## Ga₄RuY (P2₁/m, #11)
r²SCAN results
mean Bader charge on yttrium atoms: 1.62 e
mean Bader charge on ruthenium atoms: -0.97 e
mean Bader charge on gallium atoms: -0.16 e

## AsNa₃O₃S (R3c, #161)
r²SCAN results
electron density-of-states effective mass: 0.43 m₀
conduction band effective density of states Nc at 300 K: 7.1e+18 cm⁻³
CB1–CB2 separation: 1.37 eV
hole effective mass mp*: 5.5 m₀
effective hole mass for density of states calculations: 15 m₀
valence-band effective DOS at 300 K: 1.4e+21 cm⁻³

## PtS₂Se₄Ta₂ (C2/m, #12)
r2SCAN+rVV10 results
energy cost of exfoliation per unit area (ΔE_exf): 23.0 meV/Å²
exfoliation energy E_exf: 80 meV atom⁻¹
single-layer electronic density of states at the Fermi energy: 0.14 per eV per atom
valence–conduction band overlap in the monolayer: 0.63 eV
monolayer work function: 5.33 eV

## wurtsalt N₂ZnZr, C replacing N (C_N), 1c position, (x, y, z) = (2/3, 1/3, 0.19)
r2SCAN with HSE06 band edges results
remark: further charges may be stable
number of singly occupied orbitals in the 0 charge state: 1
number of singly occupied orbitals in the -1 charge state: 0.00